Computed values

Calculations on KIn(CO₃)₂ (R3̄) (at 300 kelvin) with DFT-r2SCAN yield a median speed (heat carriers along the worst direction) of 1.4 km/s and a median lifetime (heat carriers along the worst direction) of 7.6 ps.
Calculations on Cs₂Al₂O(PO₄)₂ (P1̄) (at 300 kelvin) with DFT-r2SCAN yield a median speed (heat carriers along the best direction) of 1.9 km/s.